r2SCAN+rVV10 shifted to the HSE06 gap run on Rb3SmCl6 (space group P21/c, No. 14) (remark: 4f levels left out) finished: optical absorption edge at 1 μm⁻¹ (direct transitions only) = 6.81 eV, calculated excess of the optical onset over the energy gap = 0.09 eV, optical absorption edge at 10 μm⁻¹ (direct transitions only) = 6.93 eV, absorption coefficient at 589 nm from direct transitions = 0.00 per μm, maximum theoretical PV efficiency for a 0.5-micrometer-thick absorber (direct absorption only) = 0.0 %
r²SCAN run on Pb4Ge3Sn (space group Cmm2), +2% biaxial strain in the (100) plane finished: V/N = 34 Å³/atom
r2SCAN with HSE06 band edges run on SrAl2S4 (space group Fddd), Mn on Al's site, site 32h at 0.08 0.3 0.25 (remark: further charges may be stable) finished: ZPL (e⁻ capture at q = 0) = 3.01 eV, lattice relaxation energy for electron capture by the 0 charge state = 0.66 eV, ⟨ħω⟩ (e⁻ capture, initial q = 0) = 36 meV, lower-bound estimate of the Huang–Rhys parameter S for electron trapping in charge state 0 = 18.2, free-to-bound emission peak (radiative electron capture, initial q = 0) = 2.35 eV
r²SCAN run on Mn2Co2Si (space group R-3m, No. 166), (01-15)-oriented surface finished: surface energy γ = 2.1 J m-2
r2SCAN+rVV10 run on OsSe2Br12 (space group C2/m, No. 12) finished: bulk modulus K = 12 GPa
r²SCAN run on ThOsSi3 (space group I4mm, No. 107) (remark: metallic, and in good metals electrons carry most of the heat) finished: B/G = 1.89, longitudinal speed of sound = 5.07 km/s, transverse wave speed cT = 2.82 km/s, Debye sound velocity vD = 3.14 km/s, Debye temperature (ΘD) = 357 K, lower limit of lattice thermal conductivity = 0.87 W m-1 K-1
r²SCAN run on LaRuO4F (space group C2/m, No. 12) finished: mean Bader atomic volume of lanthanum = 18.0 Å³, mean Bader atomic volume of ruthenium = 13.3 Å³, mean Bader atomic volume of oxygen = 17.3 Å³, mean Bader atomic volume of fluorine = 17.4 Å³
r2SCAN+SOC run on C3H10Cl2N2Pd (space group Pbcm, No. 57) finished: VB spin splitting = 0.00 meV, coefficient α of the SOC-induced valence-band spin splitting = 0.00 eV Å, magnitude of the conduction-band spin splitting = 0.00 meV, CB spin-splitting coefficient α = 0.00 eV Å
r²SCAN run on ZrCoGa5 (space group P4/mmm) finished: ΔEf = -0.4 eV atom⁻¹
r2SCAN+rVV10 run on InSb3Te6 (space group P21/m, No. 11) finished: V/N = 34 Å³/atom
r2SCAN+rVV10 run on VSbS4 (space group C2/m, No. 12) finished: shear modulus μ = 26.5 GPa, elastic modulus = 64.8 GPa, Poisson's ratio = 0.22, ρ = 3.94 g/cm3, bulk modulus of elasticity = 27.0 GPa, Ranganathan–Ostoja-Starzewski anisotropy index = 5.6
r²SCAN run on Fe2Ru3CoAl6 (space group Amm2, No. 38) finished: ΔEf = -0.5 eV atom⁻¹
r²SCAN run on Am (americium) (space group P63/mmc, No. 194) finished: absorptive part of the interband relative permittivity at 0.5 eV = 52, absorptive part of the interband relative permittivity at 0.75 eV = 43, absorptive part of the interband relative permittivity at 1 eV = 35, absorptive part of the interband relative permittivity at 1.25 eV = 32, absorptive part of the interband relative permittivity at 1.5 eV = 25, absorptive part of the interband relative permittivity at 2 eV = 20
r²SCAN run on Al4NP2As (space group Pmm2, No. 25), uniaxial [001] strain of +1% finished: maximum distance from As to its first-shell neighbors = 2.396 Å
r2SCAN+U run on Cd3MnO4 (space group Cmmm, No. 65) finished: shear modulus μ = 55 GPa, elastic modulus = 147 GPa
r²SCAN run on YIr3 (space group R-3m, No. 166) finished: shortest Ir–Ir bond length = 2.61 Å, minimum Y–Ir interatomic distance = 3.04 Å
HSE06+SOC run on Zr3Pd4Bi2Sb2 (space group I-42m) finished: undoped a-axis Seebeck coefficient at 600 K = -5 μV/K, undoped a-axis Seebeck coefficient at 900 K = -40 μV/K, c-axis Seebeck coefficient αc (undoped, T = 600 K) = -243 μV/K, c-axis Seebeck coefficient αc (undoped, T = 900 K) = -200 μV/K
r²SCAN run on NbWMo2 (space group P4/mmm, No. 123) finished: bare conduction-electron plasma energy Ep = 7.68 eV, lowest plasmon energy ħω_pl = 10.95 eV, −ε1/ε2 at 633 nm = 0.12, solar absorptance of an opaque sample = 35 %, T_vis of a 10 nm film = 18 %, spectral width of the indefinite-permittivity range = 0.00 eV
r2SCAN+SOC run on cubic calcium metatantalate, holes finished: peak thermoelectric power factor per relaxation time at 300 K = 17 ×10¹⁰ W/(m K² s), peak thermoelectric power factor per relaxation time at 600 K = 27 ×10¹⁰ W/(m K² s), peak thermoelectric power factor per relaxation time at 900 K = 29 ×10¹⁰ W/(m K² s)
r²SCAN run on ordered W0.25Mo0.75S2 (space group P-6m2, No. 187) (remark: signs depend on the cell's orientation) finished: SHG coefficient d22 = -5.04 pm/V
r2SCAN+rVV10 run on glassy silicon magnesium boron oxide (Mg/(Si+Mg+B) = 0.39, B/(Si+Mg+B) = 0.11) (remark: a learned potential made the glass) finished: mass density = 2.631 g/cm3, Young's modulus E = 76.518 GPa, average cation CN = 4.177, mean nearest-neighbour bond distance = 1.780 Å, ΔEf = -2.920 eV atom⁻¹
r2SCAN+SOC run on BaMo2O4(PO4)2 (space group P21/c, No. 14), CB electrons (remark: The electrons are so heavy that they may hop rather than move in bands, which the calculation assumes) finished: absolute Seebeck coefficient S(T = 900 K) at doping level N = 1e+18 cm⁻³ = -843 μV/K, absolute Seebeck coefficient S(T = 900 K) at doping level N = 1e+19 cm⁻³ = -644 μV/K, absolute Seebeck coefficient S(T = 900 K) at doping level N = 1e+20 cm⁻³ = -446 μV/K, absolute Seebeck coefficient S(T = 900 K) at doping level N = 1e+21 cm⁻³ = -246 μV/K
r²SCAN run on LaPt2AuSi (space group P4/nmm, No. 129) finished: PDOS(EF) of lanthanum 5d orbitals per eV per atom of La = 0.56, PDOS(EF) of lanthanum 4f orbitals per eV per atom of La = 0.081, PDOS(EF) of platinum 5d orbitals per eV per atom of Pt = 0.29, PDOS(EF) of gold 5d orbitals per eV per atom of Au = 0.11, PDOS(EF) of silicon 3p orbitals per eV per atom of Si = 0.34
r²SCAN run on MnNi7Sb2As2 (space group I4/mmm) finished: magnitude of the Mn spin magnetic moment with spin-orbit coupling = 3.61 Bohr magnetons, total spin moment M_spin with spin–orbit coupling (SOC) = 4.30 μB per formula unit
r²SCAN run on ZrMn2Si2 (space group I4/mmm) finished: average imaginary part of the interband relative permittivity (800–2500 nm) = 28
r2SCAN+rVV10 run on Bi2Cu2ScO4Se2 (space group I4/mmm, No. 139) finished: ΔEf = -1.5 eV atom⁻¹
r²SCAN run on NbW4Mo3 (space group Pmmm) finished: intraband plasma frequency = 7.09 eV, rms electron group velocity at EF = 8.58 ×10⁵ m/s, electrical resistivity times electron MFP = 8.91 ×10⁻¹⁶ Ω m², plasma frequency along the direction where it is lowest = 7.09 eV, max. plasma freq. = 7.10 eV, ρ × λ (best axis) = 8.85 ×10⁻¹⁶ Ω m²
HSE run on Zn6TeS4Se (space group Cm, No. 8) finished: calculated smallest direct gap = 2.868 eV
r²SCAN run on glassy Fe–Si (55 at.% Fe and 45 at.% Si) (remark: a learned potential made the glass; some cells are partly ordered) finished: harmonic specific heat at 500 K = 0.547 J g⁻¹ K⁻¹, harmonic specific heat at 600 K = 0.556 J g⁻¹ K⁻¹
r²SCAN run on Ca3InO (space group P63/mmc, No. 194) finished: per-atom electron population of the occupied In(5s) states = 1.6, indium 5s band centre (filled states only, Fermi level at zero) = -5.09 eV, per-atom electron population of the occupied In(5p) states = 3.6, indium 5p band centre (filled states only, Fermi level at zero) = -0.96 eV, per-atom electron population of the occupied O(2p) states = 5.4, oxygen 2p band centre (filled states only, Fermi level at zero) = -4.67 eV
r²SCAN run on Y4Fe4Ga (space group C2/m) finished: shortest Fe–Fe bond length = 2.35 Å, minimum Fe–Ga interatomic distance = 2.54 Å, minimum Y–Fe interatomic distance = 2.95 Å
r²SCAN run on VMoPt4 (space group P4/mmm) finished: PDOS(EF) of vanadium 3d orbitals per eV per atom of V = 1.27, PDOS(EF) of molybdenum 4d orbitals per eV per atom of Mo = 0.74, PDOS(EF) of platinum 5d orbitals per eV per atom of Pt = 0.35